Calculated properties

We ran r2SCAN+rVV10 on Hg₂IrF₆ in #136 and found that its Curie point T_c is 3.1 K, its mean-field ordering temperature is 4.1 K, its paramagnetic Curie temperature θ_p is 4.1 K, its energy span of the magnon dispersion is 4.5 meV, its spin-wave stiffness is 13 meV Å² and its micromagnetic exchange constant is 0.03 pJ/m.
When potassium manganate(VI) (K₂MnO₄) in #62 is calculated with r2SCAN+U, the Curie point T_c is 3.0 K, the mean-field ordering temperature is 5.3 K, the paramagnetic Curie temperature θ_p is 5.3 K, the energy span of the magnon dispersion is 7.2 meV, the spin-wave stiffness is 5.9 meV Å² and the micromagnetic exchange constant is 0.02 pJ/m. Measurements on it find a Curie-Weiss temperature of -7 K.
We ran r2SCAN meta-GGA on Zr₅FeSb₂ in #140 and found that its Curie point T_c is 325 K, its mean-field ordering temperature is 710 K, its paramagnetic Curie temperature θ_p is 710 K and its energy span of the magnon dispersion is 221 meV.
When La10In3Te3 in P-62m is calculated with r2SCAN meta-GGA, the Curie point T_c is 45 K, the mean-field ordering temperature is 101 K, the paramagnetic Curie temperature θ_p is 73 K and the energy span of the magnon dispersion is 241 meV.